DFT results

Task: estimate the r²SCAN result for KMoO3 (space group #63).
Answer: unit-cell volume 270.6 Å³ and number of atoms in the cell 20

Task: estimate the HSE result for B2BaO6Zr (space group #148).
Answer: unit-cell volume (hexagonal axes) 395.7 Å³ and number of atoms in the cell 30